At the RPA+ on HSE06's orbitals level, Fe_{i} migration in zircon-type ZrSiO4 (q=+3, unpaired electrons: 5) (remark: this method missed its lab check) shows a migration energy along the [0 0 1] direction of 0.42 eV.

At the HSE06 level, Al vacancy diffusion in wurtzite aluminum nitride (q=-3) (remark: not checked against measurements) shows a migration barrier for a nearest-neighbor hop of 3.07 Å of 2.47 eV.

At the r²SCAN level, Li migration by the interstitial mechanism in ZnS (zinc-blende, charge +1) (remark: this method missed its lab check) shows a migration energy for three-dimensional diffusion of 0.59 eV.

According to r²SCAN, Fe_{i} migration in diamond-cubic carbon (q=0, unpaired electrons: 2) has a migration barrier in all three dimensions of 1.11 eV.

At the HSE06 level, the Zr–vacancy pair moving on the Ga sublattice in wurtzite gallium(III) nitride (q=-2) (remark: this method missed its lab check) shows a migration energy for three-dimensional diffusion of 2.65 eV.

According to r2SCAN on a learned potential's paths, Sr vacancy diffusion in Sr2Bi2O5 (space group Pnma) (ion charge: 2, path: the easiest) has a migration energy barrier of 1.41 eV.

At the r²SCAN level, the Cu–vacancy pair moving on the Zr sublattice in rock-salt zirconium mononitride shows a migration barrier in all three dimensions of 3.10 eV and a maximum E_saddle among steps that move the dopant of 3.10 eV.

At the RPA+ on r2SCAN's orbitals level, Be_{i} migration in diamond-cubic germanium (q=+2) shows a migration energy for three-dimensional diffusion of 0.12 eV.